DFT results

[r2SCAN meta-GGA] Heusler LiPd2Ge (space group Fm-3m): mean Bader charge (Li) = 0.85 e, mean Bader charge (Pd) = -0.54 e, mean Bader charge (Ge) = 0.22 e
[r2SCAN meta-GGA] aluminium phosphate (AlPO₄) (space group C2): shear modulus = 17.1 GPa, Young's modulus = 34.0 GPa, Poisson ratio = 0.00, density = 2.09 g/cm³, hydrostatic bulk modulus = 10.6 GPa, universal anisotropy index = 2.4; vs experiment: AlPO4 (berlinite, P3121): shear modulus = 33 GPa (298 K, isotropic average, constant electric field), bulk modulus = 29.3 GPa (298 K, adiabatic, constant electric field); AlPO4 (trigonal, P3121): density = 2.56 g/cm³ (single crystal, 298 K); AlPO4 (α-quartz type, P3121): Poisson's ratio = 0.09 (298 K, Hill average from single-crystal constants, ultrasonic pulse)
[r2SCAN meta-GGA] Ag₂ScO₄ (space group C2/c): energy above hull = 98 meV/atom, cohesive energy = 4.40 eV/atom, density = 6.67 g/cm³
[HSE06 hybrid DFT] Bi2RuFeO6 (space group P4/mmm), at 20 GPa: largest spin moment on one atom = 4.127 μB
[r²SCAN+D3(BJ)] Ca₂VAsO₇ (space group Cm), +1% uniaxial strain along [100]: lowest optical phonon at the zone centre (negative if imaginary) = 107.4 cm⁻¹, mean electronic relative permittivity = 3.169, long-wavelength refractive index (mean over directions) = 1.780
[r2SCAN meta-GGA] KNd(SO₄)₂ (space group P1̄): hole mass (at 11° from a) = 5.1 m_e, hole mass (at 14° from [01−1]) = 33 m_e
[HSE06 hybrid DFT] Co₄Ga₃Ge (space group R3̄m), on the lattice of Co4Ga3Sn: net magnetic moment = 0.5 μB/atom
[r2SCAN meta-GGA] TaNO (space group I41md), -4.5% biaxial strain in the (001) plane, other dimensions held: energy relative to the unstrained cell = 114.6 meV/atom, mean in-plane stress, positive in tension = -33.41 GPa
[r2SCAN meta-GGA] Rb₅LaMo₄O₁₆ (space group P2/m): r2SCAN gap without the coupling = 4.34 eV
[r²SCAN+U+rVV10] MnThI₆ (space group P3̄1m): hole mass (in the ab plane) = 1.5 m_e, hole mass (along c) = 1.9 m_e
[r²SCAN+rVV10] GeIrS₃ (space group P2₁/m): width of hyperbolic range = 0.09 eV, mean interband ε2 from 800 to 2500 nm = 8.6
[r2SCAN meta-GGA] NbFe₄Al₃ (space group P4/mmm): net magnetic moment = 0.0 μB/atom